{"compound": "Zr3Cu3O", "space_group": "Fd-3m", "method": "DFT (r2SCAN)", "cell volume V (Z = 16) [Å³]": 1656}
{"compound": "monoclinic Ag1 Al15 Ni2 Ti3", "space_group": "Cm, No. 8", "method": "EAM (force field)", "remark": "doubtful: it relaxed to a cell whose proportions differ from the given one's by over 8%", "cell volume V [Å³]": 689.9, "number of formula units Z": 2}
{"compound": "monoclinic Ca1 Ni3 Si6 Sr2", "space_group": "C2/m, No. 12", "method": "DFT-PBEsol", "cell volume V [Å³]": 432.9, "number of formula units Z": 2}
{"compound": "orthorhombic Ag1 Ba1 Nd1 Te3", "space_group": "Cmcm, No. 63", "method": "DFT-PBE", "cell volume V [Å³]": 819.8, "number of atoms in the cell": 24}
{"compound": "cubic Ba1 O6 Tl1 Zr2", "space_group": "Fm-3m, No. 225", "method": "DFT (r2SCAN)", "cell volume V (40 atoms) [Å³]": 585.2}
{"compound": "ZrGeSiN4", "space_group": "Cm", "method": "DFT-PBEsol", "cell volume V (28 atoms) [Å³]": 304.1}
{"compound": "tetragonal tripotassium hexafluoroaluminate", "space_group": "I4/m, No. 87", "method": "DFT (r2SCAN)", "cell volume V (Z = 2) [Å³]": 307.5}
{"compound": "trigonal Mo1 S1 Te3 V1", "space_group": "P3m1, No. 156", "method": "PBE+D3(BJ)", "cell volume V (Z = 1) [Å³]": 131.9}
{"compound": "MgY2F8", "space_group": "C2/m", "method": "DFT (LDA)", "cell volume V (22 atoms) [Å³]": 269.6}
{"compound": "monoclinic Li2 Nb1 O6 Ta1", "space_group": "C2, No. 5", "method": "DFT-PBEsol", "cell volume V [Å³]": 238.2, "number of formula units Z": 2}
{"compound": "monoclinic Ge8 Rh3 Ru3", "space_group": "C2, No. 5", "method": "DFT-PBEsol", "cell volume V (Z = 2) [Å³]": 435.1, "volume per atom [Å³]": 15.54}
{"compound": "orthorhombic Al3 Cu1 O10 Si2", "space_group": "Pca2_1, No. 29", "method": "DFT (r2SCAN)", "cell volume V (Z = 4) [Å³]": 675.2}
{"compound": "1T-chromium ditelluride", "method": "MS2", "cell volume V (3 atoms) [Å³]": 75.36, "volume per atom [Å³]": 25.12}
{"compound": "Sc2AgGa3", "space_group": "P3m1", "method": "r2SCAN+SOC", "cell volume V (Z = 1) [Å³]": 110.2, "volume per atom [Å³]": 18.36}
{"compound": "Ba2Ag5YSe5S", "space_group": "Cm", "method": "r2SCAN+rVV10", "cell volume V (28 atoms) [Å³]": 697.7, "volume per atom [Å³]": 24.92}
{"compound": "tetragonal ordered Zr0.5Hf0.5C", "space_group": "P4/mmm, No. 123", "method": "DFT-PBEsol", "cell volume V (4 atoms) [Å³]": 49.88, "volume per atom [Å³]": 12.47}
{"compound": "monoclinic Ge1 Pt3", "space_group": "C2/m, No. 12", "method": "DFT-PBE", "cell volume V (Z = 4) [Å³]": 252.2}
{"compound": "orthorhombic Al2 La1 Lu1 O6", "space_group": "Pmma, No. 51", "method": "SevenNet-0 (machine-learned potential)", "cell volume V [Å³]": 212.8, "number of formula units Z": 2}
{"compound": "tetragonal Eu1 In2 Sn1", "space_group": "P4/mmm, No. 123", "method": "DFT (r2SCAN)", "cell volume V [Å³]": 105.2, "number of atoms in the cell": 4}
{"compound": "trigonal Al2 C1", "space_group": "P-3m1, No. 164", "method": "DFT (r2SCAN)", "cell volume V [Å³]": 36.72, "number of formula units Z": 1, "volume per atom [Å³]": 12.24}
{"compound": "Mo4Re", "space_group": "I4/m", "method": "DFT-PBEsol", "cell volume V (10 atoms) [Å³]": 151.9}
{"compound": "gamma-titanium monoaluminide", "method": "vdW-DF-cx", "cell volume V (Z = 1) [Å³]": 31.80}
{"compound": "C22H13BrO3", "space_group": "P-1", "method": "r2SCAN+rVV10", "cell volume V [Å³]": 799.5, "number of formula units Z": 2, "volume per atom [Å³]": 10.25}
{"compound": "SnGeSe2", "space_group": "P4/mmm", "method": "DFT-PBEsol", "cell volume V [Å³]": 95.68, "number of atoms in the cell": 4}